DFT results

r²SCAN+rVV10 predicts that Fm-3m YSb(100) on P-3m1 Hf2N2S(0001) has a minimum interfacial distance of 2.43 Å and a dipole-induced potential shift at the interface of -0.29 eV.

r²SCAN+rVV10 gives the MgF2(110)/Cu2CdSnTe4(001) interface a work per unit area to separate the interface into two free surfaces of 0.31 J/m^2, a minimum interfacial distance of 2.28 Å and a dipole-induced potential shift at the interface of -0.36 eV.

PBEsol+DMFT predicts that hexagonal InNi6Sb (space group P-6m2) (using the Pd6InSb cell parameters) has a calculated band-gap energy of 0.00 eV.

r2SCAN meta-GGA predicts that tetragonal AgCo6Ni (space group P4/mmm) (P = 3 GPa) has a volume change of -1.577 %.

r2SCAN meta-GGA gives orthorhombic TiY2N2 (space group Pbcm) an average volume per atom of 15.3 Å³ per atom.

PET-MAD-S 1.6 (machine-learned potential) predicts that the neutral V_Zn defect (4-fold site) in tetragonal GaZn3Cu4La2 (space group P-4m2) (30-atom supercell, elemental reference states) has a formation energy E_f of 1.26 eV.

r²SCAN+rVV10 gives CdAlSbSe (space group R3m) a lattice thermal conductivity along the a axis at 300 K from the Boltzmann transport equation with r2SCAN of 9.37 W/(m·K), a BTE-calculated b-direction phonon thermal conductivity κph at 300 K in r2SCAN of 9.37 W/(m·K), a c-axis κ_lat at 300 K from first-principles Boltzmann transport (r²SCAN) of 7.72 W/(m·K), a r2SCAN BTE mean free path Λ50 at 50% thermal conductivity accumulation at 300 K of 71.8 nm, a r2SCAN-BTE orientationally averaged lattice thermal conductivity at 300 K in the isotopically pure limit of 9.01 W/(m·K) and a relative weight of four-phonon processes in the scattering of heat-conducting phonons at 300 K (r2SCAN Boltzmann transport) of 19.0 %.

r2SCAN meta-GGA gives the 155Gd Mössbauer effect in monoclinic Cr4Bi3GdO12 (space group Pm) a gadolinium isomer shift δIS (rel. to source in SmPd3 matrix) of 0.56 mm/s, an eQV_zz(Gd) of -5.04 mm/s, an EFG tensor eigenvalue Vzz for Gd of -11.5 ×10²¹ V/m² and a Gd-site field-gradient asymmetry parameter of 0.45.

MACE-MPA-0 (machine-learned potential) gives rhombohedral Hg4MgS3Te2 (space group R3m) a minimum optical phonon frequency ω_min at the Γ point (imaginary modes negative) of 17.50 1/cm.

r2SCAN meta-GGA predicts that orthorhombic AlGaAg2Sr (space group Imm2) (using the SrAg2GaSn cell parameters) has a density of states within about 0.2 eV of the Fermi energy of 0.420 states/eV per atom, a Drude plasma energy ħω_p averaged over directions of 5.146 eV and a directionally averaged resistivity–mean free path product of 15.65 10⁻¹⁶ Ω m².

r²SCAN+rVV10 gives Ag5Cl8 (space group C2/m) a mean net atomic charge of Ag from Bader analysis of 0.76 e and a mean net atomic charge of Cl from Bader analysis of -0.47 e.

r2SCAN meta-GGA gives hexagonal MnTaSi (space group P-62m) an average volume per atom of 14.0 Å³ per atom.

r²SCAN+rVV10 shifted to the HSE06 gap gives C11H13BrO (space group P21) a zero-frequency electronic refractive index of 1.73, an optical dielectric constant of 3.01, a n at 589 nm of 1.77, a birefringence in the long-wavelength limit of 0.240, an optical birefringence at 589 nm of 0.269 and an Abbe's number of 28.

r2SCAN meta-GGA gives tetragonal lithium metaaluminate (space group I-42d) a formation energy per atom of -2.94 eV per atom. As measured, LiAlO2 (phase not stated) has a formation enthalpy of -1190 kJ/mol (298 K).

GGA-PBEsol gives orthorhombic NbTaHf2C4 (space group Cmmm) a calculated band-gap energy of 0.00 eV.

r2SCAN meta-GGA predicts that cubic Nb3ScBa4O12 (space group Im-3m) has a mean net atomic charge of Ba from Bader analysis of 1.57 e, a mean net atomic charge of Sc from Bader analysis of 2.05 e, a mean net atomic charge of Nb from Bader analysis of 2.61 e and a mean net atomic charge of O from Bader analysis of -1.35 e.

GGA-PBEsol predicts that Ga5PAs4 (space group R3m) (remark: doubtful) has a low-frequency dielectric constant of 15.2.

HSE06 hybrid DFT gives Bi_Si at the PtSi(110)/Si(111) interface (1.3×10¹⁴ atoms/cm²) (remark: an idealized interface; the same calculation in r2SCAN failed its lab check) a Schottky barrier height for electrons of 0.51 eV and a barrier height for hole injection from the contact of 0.64 eV.

HSE06+SOC predicts that hole transport in monoclinic La4N2Se2S (space group C2/m) has a Seebeck coefficient S at T = 300 K and doping concentration 1e+18 cm⁻³ of 465 μV/K, a Seebeck coefficient S at T = 300 K and doping concentration 1e+19 cm⁻³ of 271 μV/K, a Seebeck coefficient S at T = 300 K and doping concentration 1e+20 cm⁻³ of 108 μV/K and a Seebeck coefficient S at T = 300 K and doping concentration 1e+21 cm⁻³ of 37 μV/K.

vdW-DF2 gives a (100) film of AuCu2In4 (about 11 Å thick (on the ordered crystal's own axes), with Cd for the outermost In) a density of states within about 0.2 eV of the Fermi energy of 0.421 states/eV per atom.

r²SCAN with HSE06 band edges gives the Ba_Si defect in c-elemental silicon a Franck-Condon shift dFC for capture of an electron by a center of charge +1 of 0.12 eV, a mean phonon energy ħω for electron capture at q = +1 of 39 meV and a lower limit on the Huang–Rhys factor for electron capture by a center of charge +1 of 3.1.

r²SCAN+rVV10 gives C17H12Cl5N4Re (space group P-1) an EFG tensor eigenvalue Vzz for Re of 21.0 ×10²¹ V/m², a Re-site field-gradient asymmetry parameter of 0.17, an absolute value of eQV_zz/h at the rhenium nucleus of 984 MHz and a highest nuclear quadrupole resonance frequency of rhenium of 293 MHz.

HSE06+SOC gives a HgCdSe (Hg content 50%)/AlGaSb (Al content 37.5%) heterostructure, (110) orientation, at the in-plane lattice constant of GaSb (remark: this method failed a lab check: barrier for electrons) a barrier height for electrons going from Hg0.5Cd0.5Se to Al0.375Ga0.625Sb of 1.459 eV.

HSE06 hybrid DFT predicts that cubic HfAgF6 (space group Fm-3m) has a magnitude of the largest Ag magnetic moment within atomic spheres of 0.69 Bohr magnetons.